Computed values

[r2SCAN] KLi3Ba2Y2ZrO9 in C2221: volume = 14.2 Å³ per atom
[r2SCAN] orthorhombic AlB₃O₆ in Pnma: calculated band gap = 6.39 eV